Task: estimate the LDA result for GeC7 in #215.
Answer: volume of the conventional unit cell 55.68 Å³ and number of atoms in the cell 8

Task: estimate the r2SCAN+U result for Rb5Ce2Cl12 in #12.
Answer: unit-cell volume 1259 Å³ and number of formula units Z 2

Q: What does GGA-PBEsol give for hexagonal delafossite ScCuO2?
A: The conventional cell volume is 100.9 Å³ and the number of atoms in the cell is 8.

Q: What does r²SCAN give for WO3 in #31?
A: The unit cell volume (24 atoms) is 363.4 Å³.

Task: estimate the r²SCAN result for Mn7Fe in #229.
Answer: cell volume V (16 atoms) 219.2 Å³

Task: estimate the vdW-DF3-opt2 result for MgYNO in #26.
Answer: unit cell volume 115.1 Å³, number of formula units Z 2 and volume per atom 14.39 Å³

Task: estimate the r2SCANh result for Ba8Pt8WTe7O48 in #149.
Answer: conventional cell volume (Z = 1) 1104 Å³

Task: estimate the PBE+D3 result for zinc-blende CdS in F-43m.
Answer: cell volume V (Z = 4) 202.9 Å³

Q: What does r2SCAN+rVV10 give for InTe in #194?
A: The volume of the unit cell (Z = 4) is 288.7 Å³ and the volume per atom is 36.09 Å³.

Q: What does WC give for Pd5Pt in P4/mmm?
A: The volume of the conventional unit cell (6 atoms) is 87.75 Å³.

Task: estimate the GGA-PBE result for NaCl-type NaH.
Answer: unit cell volume 112.8 Å³, number of atoms in the cell 8 and volume per atom 14.10 Å³

Task: estimate the r2SCAN+D3(BJ) result for Hf2ZrSeTe5 in #156.
Answer: volume of the conventional unit cell (9 atoms) 267.9 Å³ and volume per atom 29.77 Å³

Task: estimate the PET-MAD-S 1.6 (machine-learned potential) result for NbWTiC3 in #156.
Answer: volume of the conventional unit cell 80.21 Å³ and number of atoms in the cell 6

Task: estimate the r2SCAN+rVV10 result for KAs4O6I in #191.
Answer: unit-cell volume 217.3 Å³ and number of formula units Z 1

Q: What does r²SCAN give for La2RuCuN in P4/mmm?
A: The cell volume is 104.0 Å³ and the number of formula units Z is 1.

Q: What does GGA-PBEsol give for La4BiAs2Te in #10?
A: The cell volume is 248.7 Å³ and the number of formula units Z is 1.